Computed values

At the r2SCAN meta-GGA level, monoclinic Ca2Cd2As3 (#12) shows an electrons per atom (filled shells, Cd 4d) of 10, a band centre from the valence band top (filled shells, Cd 4d) of -9.16 eV, an electrons per atom (filled shells, As 4s) of 1.8, a band centre from the valence band top (filled shells, As 4s) of -10.77 eV, an electrons per atom (filled shells, As 4p) of 4.6 and a band centre from the valence band top (filled shells, As 4p) of -2.54 eV.

According to r²SCAN+rVV10, orthorhombic NaGaSeS (#24) has an electrons per atom (filled shells, Ga 4s) of 1.0, a band centre from the valence band top (filled shells, Ga 4s) of -7.14 eV, an electrons per atom (filled shells, Ga 4p) of 1.7, an electrons per atom (filled shells, Se 4p) of 4.7, a band centre from the valence band top (filled shells, Se 4p) of -1.68 eV and an electrons per atom (filled shells, S 3p) of 4.8.

According to r2SCAN meta-GGA, rhombohedral Sc8P3OS3 (#166) has an electrons per atom (filled shells, S 3p) of 4.8 and a band centre from the Fermi level (filled shells, S 3p) of -5.37 eV.

At the r2SCAN meta-GGA level, cubic Sc2RhGa (#225) shows an electrons per atom (filled shells, Ga 4p) of 2.6 and a band centre from the Fermi level (filled shells, Ga 4p) of -2.56 eV.

According to r2SCAN meta-GGA, Mg8Pd2Sn3 (Cmmm) has an electrons per atom (filled shells, Pd 4d) of 9.7, a band centre from the Fermi level (filled shells, Pd 4d) of -3.35 eV, an electrons per atom (filled shells, Sn 5s) of 1.8, a band centre from the Fermi level (filled shells, Sn 5s) of -7.28 eV, an electrons per atom (filled shells, Sn 5p) of 3.7 and a band centre from the Fermi level (filled shells, Sn 5p) of -2.59 eV.

According to r2SCAN meta-GGA, Pt7Cu4 (P1) has an electrons per atom (filled shells, Pt 5d) of 9.0, a band centre from the Fermi level (filled shells, Pt 5d) of -3.35 eV, an electrons per atom (filled shells, Cu 3d) of 9.7 and a band centre from the Fermi level (filled shells, Cu 3d) of -2.38 eV.

At the r2SCAN meta-GGA level, Ca2Ni3Sn5 (Ibam) shows an electrons per atom (filled shells, Ni 3d) of 9.0, a band centre from the Fermi level (filled shells, Ni 3d) of -1.91 eV, an electrons per atom (filled shells, Sn 5s) of 1.5, a band centre from the Fermi level (filled shells, Sn 5s) of -7.61 eV, an electrons per atom (filled shells, Sn 5p) of 3.1 and a band centre from the Fermi level (filled shells, Sn 5p) of -3.13 eV.

At the r2SCAN meta-GGA level, monoclinic K4V(CN)6 (#14) shows an electrons per atom (filled shells, K 3p) of 6.0, a band centre from the valence band top (filled shells, K 3p) of -13.45 eV, an electrons per atom (filled shells, V 3d) of 3.7, a band centre from the valence band top (filled shells, V 3d) of -1.35 eV, an electrons per atom (filled shells, C 2p) of 2.5 and a band centre from the valence band top (filled shells, C 2p) of -4.21 eV.

According to r2SCAN meta-GGA, tetragonal Sr2Ag3InGa4 (#115) has an electrons per atom (filled shells, Ag 4d) of 9.7, a band centre from the Fermi level (filled shells, Ag 4d) of -5.24 eV, an electrons per atom (filled shells, In 5s) of 1.1, a band centre from the Fermi level (filled shells, In 5s) of -6.02 eV, an electrons per atom (filled shells, In 5p) of 2.3 and a band centre from the Fermi level (filled shells, In 5p) of -3.28 eV.

At the r2SCAN meta-GGA level, monoclinic La8Co3Ir (#8) shows an electrons per atom (filled shells, La 5d) of 2.1, a band centre from the Fermi level (filled shells, La 5d) of -1.73 eV, an electrons per atom (filled shells, La 4f) of 0.2, a band centre from the Fermi level (filled shells, La 4f) of -1.65 eV, an electrons per atom (filled shells, Co 3d) of 8.0 and a band centre from the Fermi level (filled shells, Co 3d) of -1.91 eV.

According to r2SCAN meta-GGA, cubic CuAgZnGa (#216) has an electrons per atom (filled shells, Cu 3d) of 9.8, a band centre from the Fermi level (filled shells, Cu 3d) of -3.60 eV, an electrons per atom (filled shells, Ag 4d) of 9.8, a band centre from the Fermi level (filled shells, Ag 4d) of -6.07 eV, an electrons per atom (filled shells, Zn 3d) of 10 and a band centre from the Fermi level (filled shells, Zn 3d) of -8.16 eV.

At the r2SCAN meta-GGA level, orthorhombic La2Pd2Si (#71) shows an electrons per atom (filled shells, La 5d) of 2.1, a band centre from the Fermi level (filled shells, La 5d) of -2.50 eV, an electrons per atom (filled shells, La 4f) of 0.2, a band centre from the Fermi level (filled shells, La 4f) of -2.07 eV, an electrons per atom (filled shells, Pd 4d) of 9.2 and a band centre from the Fermi level (filled shells, Pd 4d) of -3.61 eV.

At the r2SCAN meta-GGA level, GaRh5S8 (F-43m) shows an electrons per atom (filled shells, Ga 4s) of 1.0, a band centre from the Fermi level (filled shells, Ga 4s) of -8.36 eV, an electrons per atom (filled shells, Ga 4p) of 1.7, an electrons per atom (filled shells, Rh 4d) of 7.9, a band centre from the Fermi level (filled shells, Rh 4d) of -2.96 eV and an electrons per atom (filled shells, S 3p) of 4.4.

According to r2SCAN meta-GGA, tetragonal ThCu4Si3 (#123) has an electrons per atom (filled shells, Si 3p) of 3.2 and a band centre from the Fermi level (filled shells, Si 3p) of -3.58 eV.

At the r²SCAN+rVV10 level, monoclinic TlNdSiS4 (#11) shows an electrons per atom (filled shells, Tl 6s) of 1.9, a band centre from the valence band top (filled shells, Tl 6s) of -3.52 eV, an electrons per atom (filled shells, Tl 6p) of 0.8, an electrons per atom (filled shells, Nd 5d) of 1.7, an electrons per atom (filled shells, Si 3p) of 2.2 and an electrons per atom (filled shells, S 3p) of 4.6.

According to r2SCAN meta-GGA, tetragonal VNi6Ge (#123) has an electrons per atom (filled shells, V 3d) of 3.9, a band centre from the Fermi level (filled shells, V 3d) of -3.08 eV, an electrons per atom (filled shells, Ni 3d) of 8.9, a band centre from the Fermi level (filled shells, Ni 3d) of -2.43 eV, an electrons per atom (filled shells, Ge 4s) of 1.5 and a band centre from the Fermi level (filled shells, Ge 4s) of -10.13 eV.